DFT results

With r2SCAN with HSE06 band edges, we obtain for Nb_Ti in TiGeO4 (No. 14) (remark: further charges may be stable) a no. of unpaired electrons for defect charge +1 of 0.00 and a no. of unpaired electrons for defect charge 0 of 1.
Calculations on Bi on Al's site in Bi2Al4O9 (Pbam) (site 4e at 0 0 0.26) with r2SCAN with HSE06 band edges (remark: further charges may be stable) yield a no. of unpaired electrons for defect charge +2 of 0.00, a no. of unpaired electrons for defect charge 0 of 0.00, a no. of unpaired electrons for defect charge -1 of 1 and a no. of unpaired electrons for defect charge -2 of 0.00.
Calculations on Li on Cd's site in Rb2Cd(SeO3)2 (R-3m) with r2SCAN with HSE06 band edges (remark: further charges may be stable) yield a no. of unpaired electrons for defect charge 0 of 1 and a no. of unpaired electrons for defect charge -1 of 0.00.
With r2SCAN with HSE06 band edges, we obtain for Ge_As in Ga2Ca5As6 (No. 55) (4h position, fractional coordinates 0.02, 0.41, 0.5) (remark: further charges may be stable) a no. of unpaired electrons for defect charge 0 of 1 and a no. of unpaired electrons for defect charge -1 of 0.00.